First-principles data

Task: estimate the DFT (r2SCAN) result for BaF<sub>3</sub> (space group R-3m, no. 166).
Answer: total spin moment 0.00 μB/formula unit

Q: What does hybrid DFT (HSE06) give for ScAl3N4 (space group Amm2)?
A: The magnetic moment is 0.00 μB per formula unit.

Task: estimate the r2SCAN+rVV10 result for CoRu (space group P4/mmm, no. 123) (remark: doubtful; another spin order may be lower).
Answer: net magnetic moment 1.42 μB/formula unit

Task: estimate the DFT-PBEsol result for Gd<sub>3</sub>Ag<sub>3</sub>SiGe<sub>2</sub> (space group P-6, no. 174) (remark: another spin order may be lower).
Answer: net moment m per formula unit 21.11 μ_B

Q: What does DFT (r2SCAN) give for C1b MnPtSb?
A: The net magnetic moment is 4.15 μB/formula unit.

Q: What does DFT (r2SCAN) give for W<sub>2</sub>Fe<sub>4</sub>O<sub>9</sub> (space group P-3c1, no. 165) (remark: another spin order may be lower)?
A: The net magnetic moment is 14.00 μB/formula unit.

Task: estimate the DFT (r2SCAN) result for Y<sub>6</sub>RhIn<sub>2</sub> (space group P-62m, no. 189).
Answer: net moment 2.49 μB/formula unit

Task: estimate the r2SCAN+rVV10 result for cristobalite SiO<sub>2</sub> (space group P4<sub>1</sub>2<sub>1</sub>2, no. 92).
Answer: net moment m per formula unit 0.00 μ_B

Q: What does rev-vdW-DF2 give for WVS2Se2 (space group P-6m2)?
A: The magnetic moment is 0.83 μB/formula unit.

Task: estimate the DFT (r2SCAN) result for YCu3Be2 (space group P6/mmm).
Answer: net moment 0.00 μB/formula unit

Q: What does LDA (VWN) give for VSTe (space group P-6m2, no. 187) (remark: another spin order may be lower)?
A: The magnetic moment is 0.55 μB/formula unit.

Q: What does DFT (r2SCAN) give for CePtSi (space group P-6m2) (remark: the magnetic order is undecided)?
A: The magnetic moment per formula unit is 0.76 μB.

Q: What does DFT (r2SCAN) give for K<sub>2</sub>FeIO<sub>6</sub> (space group P-31c, no. 163)?
A: The total spin moment per formula unit is 0.00 μB.

Task: estimate the r2SCAN+rVV10 result for K<sub>2</sub>(NO<sub>2</sub>)Br (space group Pbca, no. 61).
Answer: total spin moment 0.00 μB/formula unit

Q: What does DFT-PBE give for CrWSb<sub>2</sub> (space group P-3m1, no. 164) (remark: another spin order may be lower)?
A: The total magnetic moment per formula unit is 3.74 μB.

Task: estimate the r2SCAN+U result for Li<sub>2</sub>NiRh<sub>2</sub>O<sub>6</sub> (space group C2/m, no. 12).
Answer: total spin moment 0.00 μB/formula unit